compound, symmetry, system, theory, result
lanthanum nickel tin arsenide LaNi2SnAs, P4/nmm, -, r²SCAN, La 5d orbital occupancy per atom 2.3; DOS-weighted average of E − E_F over occupied La 5d states -2.71 eV; La 4f orbital occupancy per atom 0.2; DOS-weighted average of E − E_F over occupied La 4f states -1.80 eV; Ni 3d orbital occupancy per atom 8.9; DOS-weighted average of E − E_F over occupied Ni 3d states -1.83 eV
bismuth indium sulfide Bi4In2S9, P-3c1, (10-12) slab, r²SCAN+rVV10, surface energy σ 0.48 J m⁻²
niobium telluride Nb3Te2, I4/mmm, -, vdW-DF3-opt2, calculated density 7.95 g/cc; energy relative to competing phases -8 meV/atom; electronic DOS g(E_F) 0.52 per eV per atom
AgSnGeS4, Imma, -, r²SCAN, L* (CIELAB colour) 59; CIE a* 0.00; b* coordinate in CIELAB colour space -1; chroma (C*_ab) 1
MgHf4Ru5 intermetallic, P4/mmm, -, r²SCAN, interband ε_2 at 3 eV 18; interband ε_2 at 5 eV 12
CdGa4As4S, R3m, -, r²SCAN, Frohlich constant for electrons 0.096; stabilisation energy of the electron polaron 3.3 meV; polaron-renormalized electron effective mass 0.061 mₑ; hole Fröhlich parameter α_h 0.268; polaron binding energy for holes 9.2 meV; polaronic hole mass 0.58 mₑ
sodium cobalt fluoride Na3CoF6, P21/c, -, HSE06, calculated min. direct gap 4.17 eV
copper molybdenum telluride CuMo6Te6, C2, -, r²SCAN+rVV10, volume per atom 24.7 Å³/atom